compound; symmetry; functional; cell volume V (28 atoms) [Å³]
CaLa2Se4; I-42d; PET-MAD-S 1.6 (machine-learned potential); 744.1